First-principles data

[BEEF-vdW] TaFe2B4 (Immm) (remark: doubtful: it includes the strain energy of another functional's geometry): heat of formation = -0.48 eV per atom
[r2SCAN meta-GGA] YScTaNbO8 (P2), uniaxially strained by +3% along [100], zero transverse strain: mean nearest-neighbour distance = 1.975 Å, minimum first-shell distance around Y = 2.229 Å, maximum first-shell Y–neighbour separation r_max = 2.391 Å
[r2SCAN meta-GGA] La2Rh2In3 (C2/m): mean La Bader volume = 23.4 Å^3, mean Rh Bader volume = 23.5 Å^3, mean In Bader volume = 23.5 Å^3
[r2SCAN meta-GGA] La3Pd7Ge4 (C2/m): dNN(Pd–Ge) = 2.53 Å, dNN(La–Pd) = 3.09 Å, dNN(La–Ge) = 3.10 Å
[HSE06 hybrid DFT] Ga5AlAs4Sb2 (P3m1), +1.2% biaxial strain in the (0001) plane: theoretical band gap = 0.24 eV
[r2SCAN meta-GGA] TaPd6Pt (I4/mmm): incompressibility = 206 GPa
[HSE06 hybrid DFT] Li5AlTe4 (Pmmn): theoretical band gap = 3.07 eV
[r2SCAN meta-GGA] Al22Nb12Ni59W7 glass (remark: a learned potential made the glass; some cells are partly ordered; this method failed its lab check): thermal conductivity at 300 K = 5.31 W/(m·K), 300 K electronic heat conductivity λe = 4.61 W/(m·K), vibrational thermal conductivity κ_vib (300 K) = 0.70 W/(m·K)
[r2SCAN meta-GGA] Tb2FeSi2 (C2/m) (remark: 4f levels left out): theoretical band gap = 0.00 eV
[PET-OMat-S (machine-learned potential)] HgSb2S2Cl2 (C2/m) (remark: doubtful: it relaxed to a cell whose proportions differ from the given one's by over 8%): heat of formation = -0.53 eV per atom
[DFT (PBEsol)] WRuCoAl9 (R3): atomic volume = 14.4 A^3/atom
[HSE06 hybrid DFT] MnAlB (C2/m), (001)-plane biaxial strain: +3.6%: atomic volume = 10.6 A^3/atom
[HSE06 hybrid DFT] YbAl2Si2O8 (P-3c1): theoretical band gap = 2.34 eV
[r²SCAN+rVV10] P-4m2 InGaAs2(001) [zincblende (100)] on R-3m SrCN2(01-12): interfacial work of separation = 0.657 J m⁻², closest atomic contact across the interface = 2.40 Å, dipole-induced potential shift at the interface = 1.60 eV
[r²SCAN+U] CaMg30NiO32 (P4/mmm): magnetization = 0.039 T
[r2SCAN meta-GGA] La4Ru2Au (Cc): Bader partial charge averaged over La sites = 1.15 e, Bader partial charge averaged over Ru sites = -1.60 e, Bader partial charge averaged over Au sites = -1.40 e